r²SCAN predicts that Ag4OF2 (#12) has a resistivity–mean free path product along the worst axis of 589 ×10⁻¹⁶ Ω m².